DFT results

* AuPt5 in P4/mmm, -2.4% biaxial strain in the (001) plane: BEEF-vdW lowest Γ-point phonon frequency excluding acoustic modes (imaginary reported as negative) 36.57 1/cm
* GaCoMnTa in F-43m: r²SCAN highest longitudinal piezoelectric constant e 0.60 C m⁻², piezoelectric coefficient d33 maximized over crystal orientation 2.1 pC/N, maximum shear piezoelectric coefficient d 3.6 pC/N, abs(dh) 0.0 pC/N, longitudinal piezoelectric g constant maximised over direction 4.0 mV m/N, maximum piezoelectric coupling k² for the thickness mode 0.2 %
* Ru3CuO12 in R3c: HSE06 calculated direct band gap 0.24 eV
* DyNaS2 in R-3m, free carriers (electrons): HSE06 Seebeck coefficient S at T = 900 K and doping concentration 1e+18 cm⁻³ -674 μV/K, Seebeck coefficient S at T = 900 K and doping concentration 1e+19 cm⁻³ -476 μV/K, Seebeck coefficient S at T = 900 K and doping concentration 1e+20 cm⁻³ -281 μV/K, Seebeck coefficient S at T = 900 K and doping concentration 1e+21 cm⁻³ -114 μV/K
* Y3Ir2Si2 in Pbcm: r²SCAN magnetic polarization J 0.043 T, spin polarisation at the Fermi level -3 %
* ordered Ga0.25Al0.75P in P-43m: DD-r²SCANH with spin-orbit coupling DD-r²SCANH Eg(min. direct) − Eg(fundamental) 0.00 eV
* bismuth monosulfide in Pnma: r²SCAN+rVV10 dNN(Bi–S) 2.63 angstrom
* AlGa4Ir in I4/mcm: r²SCAN (remark: metallic, and in good metals electrons carry most of the heat) ratio of bulk modulus to shear modulus 2.86, longitudinal sound velocity vL 4.42 km/s, shear sound velocity 2.16 km/s, average elastic wave velocity vm 2.42 km/s, TD 283 K, minimum lattice thermal conductivity 0.75 W/(m K)